LiBeAs in P4/nmm / the relaxation of a second structure type (r²SCAN) / computed change of the functional's gap to the half-Heusler form: -0.07 eV / change of volume to the half-Heusler form: -0.7 %
SrRu2O8 in R-3 / HSE06 / mean electron mass: 7.50 electron masses
K3Se2S in P-62m / r²SCAN+SOC / valence spin splitting: 0.00 meV / conduction spin splitting: 0.00 meV
Ba2Cu3 in R-3m / BEEF-vdW / density of states within about 0.2 eV of the Fermi level: 0.539 states/eV per atom